DFT results

We ran r2SCAN+rVV10 on orthorhombic Br2 S1 W2 [Cmcm] and found that its splitting between the top two valence bands at the VBM is 0.69 eV, its smallest splitting between the lowest and next conduction bands near the conduction band minimum is 0.10 eV, its minimum energy spacing between the highest and second-highest valence bands near the band edge is 0.51 eV, its absolute CBM offset between spin channels is 0.00 eV, its depth of the highest opposite-spin valence state below the valence band maximum is 0.00 eV and its mean in-plane effective mass of holes m_h* is 0.39 mₑ.

We ran r2SCAN+rVV10 on trigonal Ca2 Ga2 O2 Se3 [P-3m1] and found that its splitting between the top two valence bands at the VBM is 0.00 eV, its smallest splitting between the lowest and next conduction bands near the conduction band minimum is 0.45 eV, its minimum energy spacing between the highest and second-highest valence bands near the band edge is 0.00 eV and its mean in-plane effective mass of holes m_h* is 0.81 mₑ.

We ran r2SCAN+rVV10 on cubic cesium tin tribromide [Pm-3m] (remark: or more) and found that its splitting between the top two valence bands at the VBM is 3.00 eV and its minimum energy spacing between the highest and second-highest valence bands near the band edge is 3.00 eV.

We ran DFT-r2SCAN on monoclinic Se4 Si1 Sn2 [Pc] and found that its splitting between the top two valence bands at the VBM is 0.77 eV, its smallest splitting between the lowest and next conduction bands near the conduction band minimum is 0.08 eV, its minimum energy spacing between the highest and second-highest valence bands near the band edge is 0.52 eV, its absolute CBM offset between spin channels is 0.00 eV, its depth of the highest opposite-spin valence state below the valence band maximum is 0.00 eV and its larger of the average electron and hole effective masses is 0.82 mₑ.

We ran r2SCAN+rVV10 on W2KrS4 [P-6m2] and found that its splitting between the top two valence bands at the VBM is 1.09 eV, its smallest splitting between the lowest and next conduction bands near the conduction band minimum is 0.17 eV and its min[E_VB1(k) − E_VB2(k)] for the top two valence bands near the VBM is 0.75 eV.